When C10H28Cl4P4Si [P-1] is calculated with r2SCAN+rVV10, the conduction-band effective mass at 3° from [111] is 0.99 mₑ, the conduction-band effective mass at 12° from [11̄1] is 1.4 mₑ and the conduction-band effective mass at 17° from [101̄] is 6.8 mₑ.

When YSc₂ [Cmcm] is calculated with r²SCAN, the magnetization M is 0.7 μB/atom.

We ran PBEsol on CdPbTa₂O₇ [Imma] and found that its mean atomic volume is 13 A^3/atom.

When a Mo₂N(101) [I4₁/amd]/Li₂AgSb(110) [F4̄3m] stack is calculated with r2SCAN+rVV10 (remark: this method failed a lab check: work of separation), the separation work is 2.33 J m-2.

When BaCaSn₂O₆ [Pmn2₁] is calculated with r²SCAN, the compression modulus is 157 GPa.

When CdAsP [I2₁2₁2₁] is calculated with HSE06 + spin-orbit coupling, the Seebeck coefficient α at 600 K without doping is -375 μV/K and the Seebeck coefficient α at 900 K without doping is -276 μV/K.

We ran HSE06+D3(BJ) on Sc₄Ge₂Br₃Cl [Cm] (remark: doubtful) and found that its theoretical E_gap is 0.2 eV.

When HfSb2 [I4/mcm] is calculated with PBEsol (remark: doubtful), the bulk resistivity at room temperature is 58 μΩ·cm.